HSE run on KScMo₂O₈ (P-3m1) finished: electronic permittivity = 2.97, refractive index = 1.72, birefringence = 0.062, reflectance below the gap = 0.071, electronic polarisability = 19.7 Å³ per formula unit
r2SCAN+rVV10 and r2SCAN run on Cu₂WSe₄ (P-42m) finished: electron Frohlich coupling = 0.202, electron polaron binding = 4.7 meV, electron polaron mass = 0.94 m_e, hole Frohlich coupling = 0.222, hole polaron binding = 5.0 meV, hole polaron mass = 1.3 m_e
PBEsol+U run on V₃OF₅ (C2/m) finished: strongest infrared line = 451 cm-1, strongest infrared line's intensity = 672 km/mol, total infrared intensity = 3624 km/mol, highest polar longitudinal frequency = 564 cm-1
r2SCAN with spin–orbit coupling run on IrTaO₄ (I4₁md), holes in the valence band (remark: The undoped crystal's own electrons and holes change the coefficient by 10 μV/K or more up to 10¹⁸ per cm³ at 900 K, and the second set's often at heavier doping and lower temperature too. Those values hang on the gap, and on giving electrons and holes the same relaxation time. r2SCAN usually makes a gap too narrow. HSE06 gives these bands a gap of 2.34 eV) finished: Seebeck coefficient at 300 K (doping 1e+18 per cm³) = 609 μV/K, Seebeck coefficient at 300 K (doping 1e+19 per cm³) = 412 μV/K, Seebeck coefficient at 300 K (doping 1e+20 per cm³) = 221 μV/K, Seebeck coefficient at 300 K (doping 1e+21 per cm³) = 75 μV/K
r2SCAN and r2SCAN+rVV10 run on SrCd2As2 (P-3m1) finished: highest polar longitudinal frequency = 204 cm-1
r²SCAN run on Mo₆Co₇ (R-3m), at 600 K (remark: metallic, and in good metals electrons carry most of the heat; the lattice part leaves out scattering by electrons, so may be too high) finished: lattice thermal conductivity = 5.7 W/(m K), isotopically pure lattice thermal conductivity = 5.9 W/(m K), lattice thermal conductivity in 100 nm grains = 4.6 W/(m K), lattice thermal diffusivity = 1.8 mm²/s, isochoric heat capacity = 3.17 MJ/(m³ K), heat capacity weighted anharmonic linewidth percent of frequency = 1.2
r2SCAN with spin–orbit coupling run on Cu2HgSnSeS3 (Cm) (remark: The undoped crystal's own electrons and holes change the coefficient by 10 μV/K or more up to 10¹⁹ per cm³ at 300 K, up to 10²⁰ at 600 K and up to 10²⁰ at 900 K, and the second set's often at heavier doping and lower temperature too. Those values, of which some even have their sign reversed, hang on the gap, and on giving electrons and holes the same relaxation time. r2SCAN usually makes a gap too narrow. HSE06 gives these bands a gap of 0.62 eV) finished: undoped Seebeck coefficient with scattering by density of states (300 K) = -70 μV/K, undoped Seebeck coefficient with scattering by density of states (600 K) = -48 μV/K, undoped Seebeck coefficient with scattering by density of states (900 K) = -38 μV/K
HSE run on TiTa₂C₂ (Immm) finished: lowest optical phonon at the zone centre (negative if imaginary) = 154.1 cm⁻¹